Simulation summary

Task: estimate the rVV10 result for Zn$_4$TeSe$_3$ (I4mm).
Answer: unit cell volume 391.7 Å³ and number of formula units Z 2

Q: What does DFT-r2SCAN give for Ti$_3$Nb$_2$B$_6$ (Cmmm)?
A: The unit-cell volume is 227.0 Å³ and the number of formula units Z is 2.